Computed values

crystal & space group & functional & remark & total energy with respect to the rutile-type structure [meV atom⁻¹] \\
\hline
WO2 & #141 & HSE12s & doubtful: it includes the strain energy of another functional's geometry & 152.5 \\